Q: What does DFT-r2SCAN give for Sr3MgGe5O14 [P321]?
A: The total magnetic moment is 0.00 μB/formula unit.

Q: What does DFT-r2SCAN give for NaLi<sub>3</sub>MnN<sub>3</sub> (sodium lithium manganese nitride) [R-3, #148]?
A: The total magnetic moment is 1.00 μB/formula unit.

Task: estimate the DFT-r2SCAN result for intermetallic La<sub>2</sub>Co<sub>2</sub>Ga [C2/c, #15].
Answer: total magnetic moment per formula unit 0.00 μB

Q: What does optB86b-vdW give for HfNCl [R-3m, #166]?
A: The total magnetic moment is 0.00 μB per formula unit.

Task: estimate the DFT-r2SCAN result for intermetallic ErMg<sub>8</sub> [P3m1, #156] (remark: 4f moments left out).
Answer: magnetic moment 0.00 μB/formula unit

Q: What does r2SCAN+rVV10 give for Sr3Pd2 [R-3]?
A: The magnetic moment per formula unit is 0.00 μB.

Q: What does DFT-r2SCAN give for Li<sub>2</sub>Nb<sub>3</sub>O<sub>3</sub> (lithium niobium oxide) [Pmma, #51]?
A: The total magnetic moment is 0.00 μB/formula unit.

Task: estimate the DFT-r2SCAN result for TaNb<sub>2</sub>Cr<sub>2</sub>N<sub>5</sub> (tantalum niobium chromium nitride) [Imm2, #44] (remark: another spin order may be lower).
Answer: magnetic moment 5.20 μB/formula unit